According to HSE06+SOC, conduction electrons in germanium diselenide (GeSe2) in No. 72 has a Seebeck coefficient (1e+18 cm⁻³ doping, 600 K) of -486 uV/K, a Seebeck coefficient (1e+19 cm⁻³ doping, 600 K) of -290 uV/K and a Seebeck coefficient (1e+20 cm⁻³ doping, 600 K) of -120 uV/K.
At the DFT-r2SCAN level, O11Zr6 in No. 25 shows a bulk modulus B of 173 GPa.
According to r2SCAN+rVV10, Br9Fr3Sn2 in No. 164 has a solar absorptance of an opaque sample of 82 %, a visible light transmission (VLT) through a 10 nm film of 93 %, a width of the energy range where the principal components of Re ε differ in sign of 0.28 eV and an average imaginary part of the interband relative permittivity (800–2500 nm) of 5.1.
At the DFT-r2SCAN level, Gd2O6W in No. 15 shows an E_hull of 0.0 meV per atom, an E_coh per atom of 6.92 eV atom⁻¹, a calculated density of 8.32 g/cm^3 and a formation energy with SOC of -3.238 eV atom⁻¹. Experimentally, it has a formation enthalpy of -2824 kJ/mol, or -3.252 eV/atom.
At the DFT-HSE06 level, lanthanum fluoride molybdate (LaMoO4F) in No. 12 shows an electronic part of the relative permittivity (ε_el) of 2.89, a real part of the refractive index of 1.70, a double refraction of 0.061, a sub-bandgap reflectance of 0.067 and an α_e of 12.0 Å³ per formula unit.
According to DFT-HSE06, BiFeO4 in No. 109 (remark: doubtful: it includes the strain energy of another functional's geometry) has an E_f of -1.00 eV atom⁻¹.
According to r2SCAN+U, Ba2NiO6Ru in No. 166 has an elastic constant C11 of 189 GPa, an elastic constant C12 of 92.0 GPa, an elastic constant C13 of 73.6 GPa, an elastic constant C33 of 228 GPa, an elastic constant C44 of 33.8 GPa and an elastic constant C14 of -1.4 GPa.
At the DFT-r2SCAN level, AuGeLu in No. 186 shows a mean net atomic charge of Lu from Bader analysis of 1.73 e, a mean net atomic charge of Au from Bader analysis of -1.24 e and a mean net atomic charge of Ge from Bader analysis of -0.49 e.
According to r2SCAN+rVV10, CaSc2Te4 in P2/m has a m_e* (DOS) of 0.74 mₑ, an effective density of states for electrons at T = 300 K of 1.6e+19 per cm³, an E_CB2 − E_CB1 of 0.13 eV, a valence-band hole effective mass of 0.34 mₑ, a m_h* (DOS) of 0.42 mₑ and an effective DOS N_v (T = 300 K) of 6.9e+18 per cm³.
At the DFT-r2SCAN level, antiperovskite Fe3NRh shows a V/N of 11.3 A^3/atom.
At the DFT-r2SCAN level, AgCsCuNbTe4 in No. 40 shows a V/N of 35.2 A^3/atom.
At the r2SCAN with HSE06 band edges level, oxygen on the bismuth site in BiO3Y3 in No. 12 (at the allowed chemical potentials that minimize its formation energy) shows a formation energy for E_F in the middle of the band gap of 1.11 eV.
At the HSE06+SOC level, p-type carriers in MgO6Sc2Sn in No. 146 shows a Seebeck coefficient (1e+18 cm⁻³ doping, 900 K) of 896 uV/K, a Seebeck coefficient (1e+19 cm⁻³ doping, 900 K) of 697 uV/K, a Seebeck coefficient (1e+20 cm⁻³ doping, 900 K) of 499 uV/K and a Seebeck coefficient (1e+21 cm⁻³ doping, 900 K) of 300 uV/K.
At the r2SCAN+rVV10 level, Sc2Se2Te in No. 71 shows a magnetic moment of 0.00 μB/atom.
At the DFT-r2SCAN level, MgRh4Zn2Sn in R-3m shows a bare Drude plasma energy of 5.46 eV, a lowest bare plasma energy over all polarisations of 5.30 eV, a position of the lowest plasmon resonance of 18.01 eV, a plasmonic quality factor −ε_1/ε_2 at 633 nm of 0.01, a solar absorptance of an opaque sample of 42 % and a visible light transmission (VLT) through a 10 nm film of 26 %.
At the DFT-r2SCAN level, O6RhSr4 in No. 167 shows a magnetic moment of 0.09 μB/atom.